We ran r2SCAN on Cr$_2$N (space group P4$_2$/mnm, no. 136) and found that its D(E) averaged from about 0.2 eV below to about 0.2 eV above E$_F$ is 1.114 states/eV per atom.

When AgRh$_3$ (space group Cmmm, no. 65) is calculated with HISS, the D(E) averaged from about 0.2 eV below to about 0.2 eV above E$_F$ is 0.789 states/eV per atom and the average electron speed at the Fermi level is 5.433 10⁵ m/s.

When Fe$_3$Cr (space group Pmmn, no. 59) is calculated with PBEsol, the D(E) averaged from about 0.2 eV below to about 0.2 eV above E$_F$ is 1.313 states/eV per atom, the VRH shear modulus G is 172.3 GPa, the Young's modulus E in the Hill approximation is 436.5 GPa, the ν$_H$ is 0.266, the speed of sound (longitudinal, polycrystalline) is 7.764 km/s and the aggregate shear-wave velocity V$_S$ is 4.381 km/s.

We ran LAK on NiRh$_2$MgC (space group P4/mmm, no. 123) ((110) in-plane biaxial strain of -1.6%) and found that its D(E) averaged from about 0.2 eV below to about 0.2 eV above E$_F$ is 0.238 states/eV per atom.